According to r²SCAN+rVV10, tetragonal ordered Cs2Te0.5Se0.5 [P4/mmm, No. 123] has a Cs-projected mean phonon frequency of 52 cm⁻¹, a Te-projected mean phonon frequency of 68 cm⁻¹ and a Se-projected mean phonon frequency of 83 cm⁻¹.

According to r²SCAN+rVV10, tsumoite (bismuth monotelluride) has a Bi-projected mean phonon frequency of 70 cm⁻¹ and a Te-projected mean phonon frequency of 90 cm⁻¹.

At the r2SCAN level, monoclinic AlYBa2O5 [P2_1/c, No. 14] shows a Ba-projected mean phonon frequency of 99 cm⁻¹, an Y-projected mean phonon frequency of 199 cm⁻¹, an Al-projected mean phonon frequency of 482 cm⁻¹ and an O-projected mean phonon frequency of 374 cm⁻¹.

According to r2SCAN, monoclinic ZnNaKP2O7 [P2_1/c, No. 14] has a K-projected mean phonon frequency of 97 cm⁻¹, a Na-projected mean phonon frequency of 210 cm⁻¹, a Zn-projected mean phonon frequency of 190 cm⁻¹, a P-projected mean phonon frequency of 636 cm⁻¹ and an O-projected mean phonon frequency of 509 cm⁻¹.

According to r²SCAN+rVV10, monoclinic Ba6Te3SeS2 [C2/m, No. 12] has a Ba-projected mean phonon frequency of 84 cm⁻¹, a Te-projected mean phonon frequency of 87 cm⁻¹, a Se-projected mean phonon frequency of 107 cm⁻¹ and a S-projected mean phonon frequency of 161 cm⁻¹.

At the r²SCAN+U level, orthorhombic MnLi2Br4 [Cmmm, No. 65] shows a Li-projected mean phonon frequency of 198 cm⁻¹, a Mn-projected mean phonon frequency of 141 cm⁻¹ and a Br-projected mean phonon frequency of 98 cm⁻¹.

According to r²SCAN+rVV10, orthorhombic Nb2PS10 [P2_12_12, No. 18] has a Nb-projected mean phonon frequency of 236 cm⁻¹, a P-projected mean phonon frequency of 411 cm⁻¹ and a S-projected mean phonon frequency of 271 cm⁻¹.

At the r²SCAN+rVV10 level, orthorhombic In7CsS9 [Pmmn, No. 59] shows a Cs-projected mean phonon frequency of 51 cm⁻¹, an In-projected mean phonon frequency of 119 cm⁻¹ and a S-projected mean phonon frequency of 235 cm⁻¹.

According to r2SCAN, cubic Ir6Ba4O19 [I23, No. 197] has a Ba-projected mean phonon frequency of 97 cm⁻¹, an Ir-projected mean phonon frequency of 198 cm⁻¹ and an O-projected mean phonon frequency of 444 cm⁻¹.

According to r²SCAN+U, rhombohedral Sr3Fe2Se6O18 [R-3c, No. 167] has a Sr-projected mean phonon frequency of 128 cm⁻¹, a Fe-projected mean phonon frequency of 244 cm⁻¹, a Se-projected mean phonon frequency of 254 cm⁻¹ and an O-projected mean phonon frequency of 424 cm⁻¹.

At the r²SCAN+U level, pyrochlore Mn2Y2O7 shows an Y-projected mean phonon frequency of 179 cm⁻¹, a Mn-projected mean phonon frequency of 330 cm⁻¹ and an O-projected mean phonon frequency of 455 cm⁻¹.

According to r²SCAN+rVV10, rhombohedral Ca6N2Te3 [R-3c, No. 167] has a Ca-projected mean phonon frequency of 187 cm⁻¹, a N-projected mean phonon frequency of 381 cm⁻¹ and a Te-projected mean phonon frequency of 94 cm⁻¹.

At the r2SCAN level, tetragonal palladium sulfide shows an average phonon frequency of 234 cm⁻¹, a Debye temperature from the mean lattice vibrational frequency of 449 K, a width of the widest forbidden frequency range between phonon bands of 91 cm⁻¹, a zero-point energy of 43.5 meV/atom and a specific heat capacity at constant volume c_V (T = 298 K) of 0.318 J/g·K.

At the r²SCAN+U level, cubic IrMnBa2O6 [Fm-3m, No. 225] shows a Ba-projected mean phonon frequency of 104 cm⁻¹, a Mn-projected mean phonon frequency of 171 cm⁻¹, an Ir-projected mean phonon frequency of 185 cm⁻¹ and an O-projected mean phonon frequency of 347 cm⁻¹.

According to r²SCAN+rVV10, monoclinic PtGeS3 [C2/m, No. 12] has a Pt-projected mean phonon frequency of 123 cm⁻¹, a Ge-projected mean phonon frequency of 207 cm⁻¹ and a S-projected mean phonon frequency of 289 cm⁻¹.

At the r2SCAN level, monoclinic SnZnBi2O6 [P2_1/c, No. 14] shows a Bi-projected mean phonon frequency of 96 cm⁻¹, a Zn-projected mean phonon frequency of 154 cm⁻¹, a Sn-projected mean phonon frequency of 208 cm⁻¹ and an O-projected mean phonon frequency of 365 cm⁻¹.

At the r2SCAN level, orthorhombic GaMgON [Pca2_1, No. 29] shows a Mg-projected mean phonon frequency of 350 cm⁻¹, a Ga-projected mean phonon frequency of 241 cm⁻¹, an O-projected mean phonon frequency of 447 cm⁻¹ and a N-projected mean phonon frequency of 590 cm⁻¹.

According to r²SCAN+rVV10, tetragonal BiBa4AsO [I4mm, No. 107] has a Ba-projected mean phonon frequency of 78 cm⁻¹, a Bi-projected mean phonon frequency of 62 cm⁻¹, an As-projected mean phonon frequency of 102 cm⁻¹ and an O-projected mean phonon frequency of 281 cm⁻¹.

According to r2SCAN, orthorhombic SrAl2P2O8F2 [P2_12_12_1, No. 19] has a Sr-projected mean phonon frequency of 128 cm⁻¹, an Al-projected mean phonon frequency of 437 cm⁻¹, a P-projected mean phonon frequency of 663 cm⁻¹, an O-projected mean phonon frequency of 546 cm⁻¹ and a F-projected mean phonon frequency of 365 cm⁻¹.

According to r2SCAN, monoclinic TiMn2Se4 [Cm, No. 8] has an average phonon frequency of 143 cm⁻¹, a Debye temperature from the mean lattice vibrational frequency of 274 K, a width of the widest forbidden frequency range between phonon bands of 9 cm⁻¹, a zero-point energy of 26.6 meV/atom and a specific heat capacity at constant volume c_V (T = 298 K) of 0.353 J/g·K.

According to r²SCAN+rVV10, Pb2PdCl6 [P21/c] has a Pb-projected mean phonon frequency of 58 cm⁻¹, a Pd-projected mean phonon frequency of 152 cm⁻¹ and a Cl-projected mean phonon frequency of 165 cm⁻¹.

According to r2SCAN, ZrFe4Si2 [Pnnm] has a Zr-projected mean phonon frequency of 146 cm⁻¹, a Fe-projected mean phonon frequency of 224 cm⁻¹ and a Si-projected mean phonon frequency of 325 cm⁻¹.

At the r2SCAN level, orthorhombic ScLiGeO4 [Pnma, No. 62] shows a Li-projected mean phonon frequency of 294 cm⁻¹, a Sc-projected mean phonon frequency of 284 cm⁻¹, a Ge-projected mean phonon frequency of 296 cm⁻¹ and an O-projected mean phonon frequency of 454 cm⁻¹.

According to r2SCAN, tetragonal PtFeTi2Sb2 [I-42d, No. 122] has a Ti-projected mean phonon frequency of 233 cm⁻¹, a Fe-projected mean phonon frequency of 240 cm⁻¹, a Pt-projected mean phonon frequency of 126 cm⁻¹ and a Sb-projected mean phonon frequency of 160 cm⁻¹.

At the r2SCAN level, tetragonal CuNaO [I4/mmm, No. 139] shows a Na-projected mean phonon frequency of 202 cm⁻¹, a Cu-projected mean phonon frequency of 172 cm⁻¹ and an O-projected mean phonon frequency of 435 cm⁻¹.

At the r2SCAN level, MnP-type rhodium silicide shows a Rh-projected mean phonon frequency of 175 cm⁻¹ and a Si-projected mean phonon frequency of 325 cm⁻¹.

At the r2SCAN level, monoclinic IrBiO4 [C2/c, No. 15] shows a Bi-projected mean phonon frequency of 103 cm⁻¹, an Ir-projected mean phonon frequency of 198 cm⁻¹ and an O-projected mean phonon frequency of 432 cm⁻¹.

According to r2SCAN, ScRu2 [P63/mmc] has a Sc-projected mean phonon frequency of 190 cm⁻¹ and a Ru-projected mean phonon frequency of 152 cm⁻¹.

At the r2SCAN level, tetragonal Sc2Pr2BaO7 [P4_2/mnm, No. 136] shows a Ba-projected mean phonon frequency of 100 cm⁻¹, a Pr-projected mean phonon frequency of 142 cm⁻¹, a Sc-projected mean phonon frequency of 305 cm⁻¹ and an O-projected mean phonon frequency of 371 cm⁻¹.

According to r2SCAN, monoclinic Cu3Cs4F10 [C2, No. 5] has a Cs-projected mean phonon frequency of 64 cm⁻¹, a Cu-projected mean phonon frequency of 209 cm⁻¹ and a F-projected mean phonon frequency of 245 cm⁻¹.

At the r2SCAN level, Chevrel-phase Mo3Te4 shows an average phonon frequency of 146 cm⁻¹, a Debye temperature from the mean lattice vibrational frequency of 281 K, a width of the widest forbidden frequency range between phonon bands of 14 cm⁻¹, a zero-point energy of 27.2 meV/atom and a specific heat capacity at constant volume c_V (T = 298 K) of 0.208 J/g·K.

According to r2SCAN, Ba2Nb2O7 [Cmc21] has a Ba-projected mean phonon frequency of 105 cm⁻¹, a Nb-projected mean phonon frequency of 249 cm⁻¹ and an O-projected mean phonon frequency of 404 cm⁻¹.